First-principles data

Q: What does GFN1-xTB (tight binding) give for Ti₃SnO₈ [P3m1, #156]?
A: The volume of the conventional unit cell is 269.7 Å³ and the number of formula units Z is 1.

Task: estimate the r2SCAN+rVV10 result for Co₂KAs₂ [I4/mmm, #139].
Answer: conventional cell volume 187.2 Å³ and number of formula units Z 2

Q: What does r2SCAN+SOC give for Zr3Cu2 [I4/mmm]?
A: The unit cell volume (Z = 2) is 184.6 Å³.

Q: What does DFT (PBEsol) give for AgPtCa₆ [Amm2, #38]?
A: The unit cell volume (16 atoms) is 496.6 Å³.

Q: What does r2SCAN+rVV10 give for HfPuCl₆ [C2/m, #12]?
A: The unit-cell volume (16 atoms) is 438.1 Å³ and the volume per atom is 27.38 Å³.

Q: What does r2SCAN meta-GGA give for RhU₂C₂ [I4/mmm, #139]?
A: The unit cell volume (10 atoms) is 152.1 Å³.

Task: estimate the r2SCAN+rVV10 result for ZnAuPdLi [I4/mmm, #139].
Answer: conventional cell volume (Z = 4) 225.0 Å³

Q: What does DFT (PBEsol) give for Al₃FeN₄ [P6₃mc, #186]?
A: The unit-cell volume (Z = 2) is 171.2 Å³.